First-principles data

Crystal  Symmetry  Theory  Result
Ru3O4  P21/c  r²SCAN  cell volume V 763.0 Å³; number of atoms in the cell 70
Br₆CsInNp  P312, #149  r2SCAN+U  cell volume V 411.2 Å³; number of formula units Z 1; volume per atom 45.69 Å³